DFT results

| Formula | Space group | Theory | Remark | Result |
|---|---|---|---|---|
| CoCr3N | Cmcm, no. 63 | r2SCAN meta-GGA | - | elastic stiffness C11 261 GPa; elastic stiffness C13 36.7 GPa; elastic stiffness C23 96.6 GPa; elastic stiffness C33 235 GPa |
| Ta2HfC3 | Immm, no. 71 | r2SCAN meta-GGA | - | elastic stiffness C44 196 GPa; elastic stiffness C55 273 GPa; elastic stiffness C66 197 GPa |
| BaPt4CuSn2 | R-3m | r2SCAN meta-GGA | - | elastic stiffness C11 167 GPa; elastic stiffness C12 126 GPa; elastic stiffness C13 57.7 GPa; elastic stiffness C33 114 GPa; elastic stiffness C44 28.6 GPa; elastic stiffness C14 -12.3 GPa |
| ZnAs | Pbca | r2SCAN meta-GGA | - | elastic stiffness C11 125 GPa; elastic stiffness C12 47.8 GPa; elastic stiffness C13 42.1 GPa; elastic stiffness C22 146 GPa; elastic stiffness C23 37.6 GPa; elastic stiffness C33 130 GPa |
| Y2Ca3Sb3O14 | C2/m, no. 12 | r2SCAN meta-GGA | - | elastic stiffness C44 86.7 GPa; elastic stiffness C55 77.3 GPa; elastic stiffness C66 85.6 GPa; elastic stiffness C15 17.5 GPa; elastic stiffness C25 7.7 GPa; elastic stiffness C35 3.5 GPa |
| Al5GaZn2 | Cmcm, no. 63 | r2SCAN meta-GGA | - | elastic stiffness C44 26.8 GPa; elastic stiffness C55 20.8 GPa; elastic stiffness C66 18.9 GPa |
| MgCu5 | P-62m | r2SCAN meta-GGA | - | elastic stiffness C11 159 GPa; elastic stiffness C12 84.5 GPa; elastic stiffness C13 80.8 GPa; elastic stiffness C33 239 GPa; elastic stiffness C44 38.6 GPa |
| RuSnBaO6 | P-31c, no. 163 | r2SCAN meta-GGA | elastically unstable | elastic stiffness C11 171 GPa; elastic stiffness C12 117 GPa; elastic stiffness C13 48.7 GPa; elastic stiffness C33 88.2 GPa; elastic stiffness C44 25.2 GPa; elastic stiffness C15 23.4 GPa |
| NbO5As | Pnma, no. 62 | r2SCAN meta-GGA | - | elastic stiffness C11 214 GPa; elastic stiffness C12 75.3 GPa; elastic stiffness C13 83.2 GPa; elastic stiffness C22 201 GPa; elastic stiffness C23 82.5 GPa; elastic stiffness C33 159 GPa |
| Sc2AsSe | P4/mmm, no. 123 | r2SCAN meta-GGA | - | elastic stiffness C11 166 GPa; elastic stiffness C12 76.1 GPa; elastic stiffness C13 30.9 GPa; elastic stiffness C33 214 GPa; elastic stiffness C44 46.7 GPa; elastic stiffness C66 90.0 GPa |
| ZnRu6Zr5 | Immm, no. 71 | r2SCAN meta-GGA | - | elastic stiffness C44 74.8 GPa; elastic stiffness C55 106 GPa; elastic stiffness C66 76.9 GPa |
| Al11PtCa | C2/m, no. 12 | r2SCAN meta-GGA | - | elastic stiffness C44 41.4 GPa; elastic stiffness C55 37.6 GPa; elastic stiffness C66 40.4 GPa; elastic stiffness C15 -0.9 GPa; elastic stiffness C25 -9.8 GPa; elastic stiffness C35 2.1 GPa |
| ZnY4PSe2 | P2/m, no. 10 | r2SCAN meta-GGA | - | elastic stiffness C44 57.1 GPa; elastic stiffness C55 55.1 GPa; elastic stiffness C66 31.8 GPa; elastic stiffness C15 -20.7 GPa; elastic stiffness C25 23.7 GPa; elastic stiffness C35 -1.1 GPa |
| B-type AlP3O9 | P21/c | r2SCAN meta-GGA | - | elastic stiffness C44 63.1 GPa; elastic stiffness C55 45.4 GPa; elastic stiffness C66 36.8 GPa; elastic stiffness C15 -0.7 GPa; elastic stiffness C25 -2.0 GPa; elastic stiffness C35 -9.9 GPa |
| In2Au5Pd | Pbam, no. 55 | r2SCAN meta-GGA | - | elastic stiffness C44 25.5 GPa; elastic stiffness C55 26.6 GPa; elastic stiffness C66 13.1 GPa |
| Zn3(HPO4)(SeO3)2·H2O | P-1, no. 2 | r2SCAN meta-GGA | - | elastic stiffness C45 2.7 GPa; elastic stiffness C46 0.6 GPa; elastic stiffness C56 -6.8 GPa |
| Al6Sr2O11 | Pnnm, no. 58 | r2SCAN meta-GGA | - | elastic stiffness C44 49.5 GPa; elastic stiffness C55 80.8 GPa; elastic stiffness C66 72.7 GPa |
| In2PdBiS6 | P21/m, no. 11 | r2SCAN+rVV10 | elastically unstable | elastic stiffness C46 5.2 GPa |
| Rh6VTi | P4/mmm, no. 123 | r2SCAN meta-GGA | - | elastic stiffness C11 415 GPa; elastic stiffness C12 192 GPa; elastic stiffness C13 190 GPa; elastic stiffness C33 415 GPa; elastic stiffness C44 197 GPa; elastic stiffness C66 199 GPa |
| CuRh2Sb | I4/mmm, no. 139 | r2SCAN meta-GGA | - | elastic stiffness C11 285 GPa; elastic stiffness C12 135 GPa; elastic stiffness C13 184 GPa; elastic stiffness C33 239 GPa; elastic stiffness C44 95.3 GPa; elastic stiffness C66 87.1 GPa |
| Pt6MgSc | P4/mmm, no. 123 | r2SCAN meta-GGA | - | elastic stiffness C11 303 GPa; elastic stiffness C12 165 GPa; elastic stiffness C13 167 GPa; elastic stiffness C33 299 GPa; elastic stiffness C44 116 GPa; elastic stiffness C66 112 GPa |
| Cu3Ga2(SeO3)6 | P21/c | r2SCAN meta-GGA | - | elastic stiffness C11 150 GPa; elastic stiffness C12 40.8 GPa; elastic stiffness C13 49.9 GPa; elastic stiffness C22 81.3 GPa; elastic stiffness C23 35.3 GPa; elastic stiffness C33 87.7 GPa |
| barium tellurate (BaTeO4) | P21/c, no. 14 | r2SCAN meta-GGA | - | elastic stiffness C44 25.7 GPa; elastic stiffness C55 23.4 GPa; elastic stiffness C66 36.2 GPa; elastic stiffness C15 16.6 GPa; elastic stiffness C25 13.2 GPa; elastic stiffness C35 26.4 GPa |
| Bi2GeS4 | Pnma, no. 62 | r2SCAN+rVV10 | - | elastic stiffness C11 35.9 GPa; elastic stiffness C12 23.2 GPa; elastic stiffness C13 3.3 GPa; elastic stiffness C22 86.5 GPa; elastic stiffness C23 27.4 GPa; elastic stiffness C33 44.3 GPa |
| Ce4B2N5 | C2/m, no. 12 | r2SCAN meta-GGA | - | elastic stiffness C46 1.5 GPa |
| NiSr8 | Fm-3m, no. 225 | r2SCAN meta-GGA | - | elastic stiffness C11 17.5 GPa; elastic stiffness C12 10.7 GPa; elastic stiffness C44 11.4 GPa |
| GaAgGeSe4 | I-4, no. 82 | r2SCAN+rVV10 | - | elastic stiffness C16 0.0 GPa |
| AuLuSi | P-6m2, no. 187 | r2SCAN meta-GGA | - | elastic stiffness C11 242 GPa; elastic stiffness C12 102 GPa; elastic stiffness C13 68.3 GPa; elastic stiffness C33 140 GPa; elastic stiffness C44 80.9 GPa |
| Ga2Al | C2/m | r2SCAN meta-GGA | - | elastic stiffness C46 2.4 GPa |
| AlGa8Zn2 | C2/m, no. 12 | r2SCAN meta-GGA | elastically unstable | elastic stiffness C46 -9.9 GPa |
| BaCoTeO6 | C2 | r2SCAN+U and HSE06 | - | elastic stiffness C44 36.2 GPa; elastic stiffness C55 37.9 GPa; elastic stiffness C66 58.6 GPa; elastic stiffness C15 17.3 GPa; elastic stiffness C25 -18.3 GPa; elastic stiffness C35 0.3 GPa |
| NbVTe4 | P2/m | r2SCAN+rVV10 | - | elastic stiffness C46 -0.5 GPa |